Simulation summary

We ran Boltzmann equation in the hybrid HSE06+D3 on HfSe2 in P-3m1 (temperature: 300) and found that its average κ_L at 300 K (HSE06, BTE) is 9.30 W m⁻¹ K⁻¹, its κ_L along the lowest-κ direction at 300 K (HSE06, BTE) is 3.21 W m⁻¹ K⁻¹, its κ_ph anisotropy ratio (max/min, 300 K, HSE06-BTE) is 3.85, its mean relative phonon linewidth at 300 K (BTE, HSE06) is 2.19 % and its HSE06 BTE fraction of phonon thermal conductivity arising from intermode tunneling at 300 K is 0.75 %. When ZnInAsSe in Pmn21 (temperature: 300, grain: 20) is calculated with Boltzmann equation in the hybrid HSE06, the average κ_L at 300 K (HSE06, BTE) is 10.19 W m⁻¹ K⁻¹, the κ_L along the lowest-κ direction at 300 K (HSE06, BTE) is 9.77 W m⁻¹ K⁻¹, the κ_ph anisotropy ratio (max/min, 300 K, HSE06-BTE) is 1.07, the mean relative phonon linewidth at 300 K (BTE, HSE06) is 1.16 %, the HSE06 BTE fraction of phonon thermal conductivity arising from intermode tunneling at 300 K is 0.86 % and the HSE06 mean lattice thermal conductivity κ_lat at 300 K including boundary scattering in 20 nm grains is 2.36 W m⁻¹ K⁻¹. We ran Boltzmann equation in the hybrid HSE06 on Ag2CuSbS4 in I-42m, tetragonal (temperature: 300) and found that its average κ_L at 300 K (HSE06, BTE) is 1.06 W m⁻¹ K⁻¹, its κ_L along the lowest-κ direction at 300 K (HSE06, BTE) is 0.95 W m⁻¹ K⁻¹, its κ_ph anisotropy ratio (max/min, 300 K, HSE06-BTE) is 1.18, its mean relative phonon linewidth at 300 K (BTE, HSE06) is 5.30 % and its HSE06 BTE fraction of phonon thermal conductivity arising from intermode tunneling at 300 K is 14.00 %. When NaLiBaGa2O2N2 in P2/m, monoclinic (temperature: 300) is calculated with Boltzmann equation in the hybrid HSE06, the average κ_L at 300 K (HSE06, BTE) is 5.32 W m⁻¹ K⁻¹, the κ_L along the lowest-κ direction at 300 K (HSE06, BTE) is 3.24 W m⁻¹ K⁻¹, the κ_ph anisotropy ratio (max/min, 300 K, HSE06-BTE) is 2.85, the mean relative phonon linewidth at 300 K (BTE, HSE06) is 1.50 % and the HSE06 BTE fraction of phonon thermal conductivity arising from intermode tunneling at 300 K is 5.00 %.